## Ir<sub>3</sub>Be in contact with a-SiO<sub>2</sub>
DFT-r2SCAN results
remark: a learned potential made the glass
effective work function: 4.60 eV
vacuum WF of the gate electrode with the dielectric removed: 4.70 eV
work of adhesion W<sub>ad</sub> for rigid separation: 1.48 J m-2

## hexagonal BaHOBr (P6<sub>3</sub>mc, no. 186), constrained to the SrHOBr lattice
DFT-HSE06 results
softest optical mode frequency at q = 0 (negative if unstable): 33.09 1/cm